Calculated properties

## Ag2ScInO4 (P-3m1)
r²SCAN results
maximum phonon frequency: 672 cm-1
zone-center wavenumber ν_LO of the highest longitudinal mode: 671 cm-1
⟨ω_ph⟩: 300 cm-1
Debye temperature θ_D from the average phonon frequency: 575 K
largest phonon band gap: 0 cm-1
vibrational zero-point energy: 55.7 meV per atom

## cubic YbPdH3 (Pm-3m)
r²SCAN results
maximum phonon frequency: 1378 cm-1
⟨ω_ph⟩: 526 cm-1
Debye temperature θ_D from the average phonon frequency: 1010 K
largest phonon band gap: 207 cm-1
vibrational zero-point energy: 97.9 meV per atom
specific heat at constant volume at 298 K: 0.271 J/(g K)

## hexagonal NH4In(C2O4)2·2H2O (P6222)
r²SCAN+rVV10 results
maximum phonon frequency: 3641 cm-1
zone-center wavenumber ν_LO of the highest longitudinal mode: 3641 cm-1
⟨ω_ph⟩: 968 cm-1
Debye temperature θ_D from the average phonon frequency: 1857 K
largest phonon band gap: 1449 cm-1
vibrational zero-point energy: 180.0 meV per atom

## tetragonal Mg4GeSi (P4/mmm)
r²SCAN results
maximum phonon frequency: 353 cm-1
⟨ω_ph⟩: 213 cm-1
Debye temperature θ_D from the average phonon frequency: 409 K
largest phonon band gap: 0 cm-1
vibrational zero-point energy: 39.7 meV per atom
specific heat at constant volume at 298 K: 0.688 J/(g K)

## antiperovskite Mn3ZnN (Pm-3m)
r²SCAN results
maximum phonon frequency: 633 cm-1
⟨ω_ph⟩: 264 cm-1
Debye temperature θ_D from the average phonon frequency: 506 K
largest phonon band gap: 125 cm-1
vibrational zero-point energy: 49.1 meV per atom
specific heat at constant volume at 298 K: 0.435 J/(g K)

## orthorhombic Cs2Te2 (Pbam)
r²SCAN+rVV10 results
maximum phonon frequency: 174 cm-1
⟨ω_ph⟩: 68 cm-1
Debye temperature θ_D from the average phonon frequency: 131 K
largest phonon band gap: 71 cm-1
vibrational zero-point energy: 12.7 meV per atom
specific heat at constant volume at 298 K: 0.189 J/(g K)

## orthorhombic HfFeSi (Pnma)
r²SCAN results
remark: may be too low, without LO-TO splitting
maximum phonon frequency: 410 cm-1

## monoclinic CuMg(SeO3)2 (C2/m)
r²SCAN results
maximum phonon frequency: 954 cm-1
zone-center wavenumber ν_LO of the highest longitudinal mode: 954 cm-1
⟨ω_ph⟩: 369 cm-1
Debye temperature θ_D from the average phonon frequency: 708 K
largest phonon band gap: 138 cm-1
vibrational zero-point energy: 68.7 meV per atom

## Sb4As2Se3 (C2/m)
r²SCAN+rVV10 results
remark: has imaginary modes; may be too low, without LO-TO splitting
maximum phonon frequency: 213 cm-1

## cubic Ba4GeP4 (P-43n)
r²SCAN+rVV10 results
maximum phonon frequency: 334 cm-1
zone-center wavenumber ν_LO of the highest longitudinal mode: 334 cm-1
⟨ω_ph⟩: 148 cm-1
Debye temperature θ_D from the average phonon frequency: 283 K
largest phonon band gap: 75 cm-1
vibrational zero-point energy: 27.5 meV per atom

## cubic TmHg (Pm-3m)
r²SCAN results
maximum phonon frequency: 119 cm-1
⟨ω_ph⟩: 70 cm-1
Debye temperature θ_D from the average phonon frequency: 135 K
largest phonon band gap: 0 cm-1
vibrational zero-point energy: 13.1 meV per atom
specific heat at constant volume at 298 K: 0.134 J/(g K)

## monoclinic BaGeSiS4 (P21/m)
r²SCAN+rVV10 results
maximum phonon frequency: 580 cm-1
zone-center wavenumber ν_LO of the highest longitudinal mode: 579 cm-1
⟨ω_ph⟩: 224 cm-1
Debye temperature θ_D from the average phonon frequency: 429 K
largest phonon band gap: 70 cm-1
vibrational zero-point energy: 41.6 meV per atom

## rhombohedral Ba3YIrO6 (R-3c)
r²SCAN results
maximum phonon frequency: 563 cm-1
zone-center wavenumber ν_LO of the highest longitudinal mode: 563 cm-1
⟨ω_ph⟩: 268 cm-1
Debye temperature θ_D from the average phonon frequency: 514 K
largest phonon band gap: 0 cm-1
vibrational zero-point energy: 49.8 meV per atom

## orthorhombic PdTiO4 (Cmmm)
r²SCAN results
remark: may be too low, without LO-TO splitting
maximum phonon frequency: 792 cm-1

## Ba3Bi2(PO4)4 (C2/c)
r²SCAN results
maximum phonon frequency: 1183 cm-1
zone-center wavenumber ν_LO of the highest longitudinal mode: 1183 cm-1
⟨ω_ph⟩: 424 cm-1
Debye temperature θ_D from the average phonon frequency: 814 K
largest phonon band gap: 249 cm-1
vibrational zero-point energy: 78.9 meV per atom

## tetragonal KNaSmNbO5 (P4/nmm)
r²SCAN results
maximum phonon frequency: 845 cm-1
zone-center wavenumber ν_LO of the highest longitudinal mode: 845 cm-1
⟨ω_ph⟩: 311 cm-1
Debye temperature θ_D from the average phonon frequency: 597 K
largest phonon band gap: 40 cm-1
vibrational zero-point energy: 57.9 meV per atom

## cubic YInF6 (Fm-3m)
r²SCAN results
remark: has imaginary modes
maximum phonon frequency: 618 cm-1

## modified spinel dimagnesium silicate
r²SCAN results
maximum phonon frequency: 1042 cm-1
zone-center wavenumber ν_LO of the highest longitudinal mode: 1042 cm-1
⟨ω_ph⟩: 477 cm-1
Debye temperature θ_D from the average phonon frequency: 915 K
largest phonon band gap: 53 cm-1
vibrational zero-point energy: 88.7 meV per atom
experiment: Debye temperature 888 K (β, from elastic constants, from room-temperature mean sound velocity)

## monoclinic Fe(SeO4)F (C2/c)
r²SCAN+U results
maximum phonon frequency: 959 cm-1
zone-center wavenumber ν_LO of the highest longitudinal mode: 958 cm-1
⟨ω_ph⟩: 385 cm-1
Debye temperature θ_D from the average phonon frequency: 738 K
largest phonon band gap: 285 cm-1
vibrational zero-point energy: 71.6 meV per atom